Calculated properties

PET-OMat, harmonic (on a structure that the potential relaxed and DFT didn't) gives barium iron copper arsenide (BaFeCu₅As₂) (P4/mmm) a MLIP-predicted lowest ω_opt(Γ) (< 0 if imaginary) of -23 cm^-1, a maximum phonon frequency at Γ from a machine-learned interatomic potential (no NAC) of 266 cm^-1, a phonon ω_min over cell-doubling q (ML potential, < 0 if imaginary) of -25 cm^-1, a frequency of the most unstable phonon mode with a machine-learned interatomic potential (negative, or 0 if all modes are stable) of -25 cm^-1 and a maximum phonon frequency (machine-learning potential) of 286 cm^-1.

PET-MAD, harmonic (on a structure that the potential relaxed and DFT didn't) gives lithium strontium telluride (Li₂SrTe₂) (P-3m1) (element: Sr) a MLIP-predicted lowest ω_opt(Γ) (< 0 if imaginary) of 73 cm^-1, a maximum phonon frequency at Γ from a machine-learned interatomic potential (no NAC) of 313 cm^-1, a phonon ω_min over cell-doubling q (ML potential, < 0 if imaginary) of 37 cm^-1, a frequency of the most unstable phonon mode with a machine-learned interatomic potential (negative, or 0 if all modes are stable) of 0 cm^-1, a maximum phonon frequency (machine-learning potential) of 360 cm^-1 and an average vibrational frequency calculated with a machine-learned force field of 167 cm^-1.

a learned potential, harmonic, on a structure that the potential relaxed and DFT didn't gives copper nickel cobalt oxide (CuNiCo₂O₄) (P2/m) a MLIP-predicted lowest ω_opt(Γ) (< 0 if imaginary) of 134 cm^-1, a maximum phonon frequency at Γ from a machine-learned interatomic potential (no NAC) of 568 cm^-1, a phonon ω_min over cell-doubling q (ML potential, < 0 if imaginary) of 93 cm^-1, a frequency of the most unstable phonon mode with a machine-learned interatomic potential (negative, or 0 if all modes are stable) of 0 cm^-1, a maximum phonon frequency (machine-learning potential) of 573 cm^-1 and an average vibrational frequency calculated with a machine-learned force field of 306 cm^-1.